formula	space group	theory	electronic density of states near the Fermi level (within about 0.2 eV) [states/eV per atom]
intermetallic SrPt₂GaAl	No. 119	OFR2	0.463
intermetallic PtZn₈	No. 139	r²SCAN	0.240
Cu₆Ge (copper germanide)	No. 166	r²SCAN	0.276
Ta₂VSi₂Ge	No. 65	LDA	0.548
intermetallic AuInSn	No. 46	optPBE-vdW	0.454
intermetallic Sc₄RhAu₂Ga	No. 166	r²SCAN	0.588
C3Si7	Cm	GFN1-xTB (tight binding)	0.054
intermetallic SrAu₂Al₂	No. 129	MS1	0.424